With DFT-r2SCAN, we obtain for La3MoC3 (Cmcm) a field gradient Vzz (Mo) of 21.8 ×10²¹ V/m², a field gradient's asymmetry (Mo) of 0.41, a quadrupole coupling size (Mo) of 11.6 MHz and a highest NQR line (Mo) of 3.37 MHz.
With r²SCAN+rVV10, we obtain for Rb2AcBiSe4 (P2/m, #10) a field gradient Vzz (Bi) of -3.38 ×10²¹ V/m², a field gradient's asymmetry (Bi) of 0.92, a quadrupole coupling size (Bi) of 34.5 MHz, a highest NQR line (Bi) of 5.34 MHz, a field gradient Vzz (Ac) of 12.1 ×10²¹ V/m² and a field gradient's asymmetry (Ac) of 0.41.
Calculations on LaZr2Pd9 (P4/mmm) with DFT-r2SCAN yield a field gradient Vzz (La) of -1.11 ×10²¹ V/m², a field gradient's asymmetry (La) of 0.00, a quadrupole coupling size (La) of 5.50 MHz, a highest NQR line (La) of 1.18 MHz, a field gradient Vzz (Zr) of -0.62 ×10²¹ V/m² and a field gradient's asymmetry (Zr) of 0.00.
With r²SCAN+rVV10, we obtain for CsGaSnS4 (P2_1/m, #11) a field gradient Vzz (Cs) of 3.10 ×10²¹ V/m², a field gradient's asymmetry (Cs) of 0.42, a quadrupole coupling size (Cs) of 0.257 MHz, a highest NQR line (Cs) of 0.054 MHz, a field gradient Vzz (Ga) of -2.58 ×10²¹ V/m² and a field gradient's asymmetry (Ga) of 0.75.
Calculations on Rb2CaPuO6 (Fm-3m, #225) with DFT-r2SCAN yield a field gradient Vzz (Rb) of 0.00 ×10²¹ V/m², a field gradient Vzz (Ca) of 0.00 ×10²¹ V/m², a field gradient Vzz (Pu) of 0.00 ×10²¹ V/m², a field gradient Vzz (O) of 5.28 ×10²¹ V/m², a field gradient's asymmetry (O) of 0.00 and a quadrupole coupling size (O) of 3.27 MHz.
With DFT-r2SCAN, we obtain for Sc4HfZr3 (Pmn2_1, #31) a field gradient Vzz (Hf) of 8.21 ×10²¹ V/m², a field gradient's asymmetry (Hf) of 0.80, a quadrupole coupling size (Hf) of 669 MHz and a highest NQR line (Hf) of 134 MHz.
With DFT-r2SCAN, we obtain for Y4Mg5Co2 (P2/m, #10) a field gradient Vzz (Co) of 3.44 ×10²¹ V/m², a field gradient's asymmetry (Co) of 0.34, a quadrupole coupling size (Co) of 34.9 MHz and a highest NQR line (Co) of 7.39 MHz.
Calculations on V4CrFe (C2/m, #12) with DFT-r2SCAN yield a field gradient Vzz (Cr) of 2.41 ×10²¹ V/m², a field gradient's asymmetry (Cr) of 0.14, a quadrupole coupling size (Cr) of 8.74 MHz, a highest NQR line (Cr) of 4.38 MHz, a field gradient Vzz (Fe) of 2.58 ×10²¹ V/m² and a field gradient's asymmetry (Fe) of 0.03.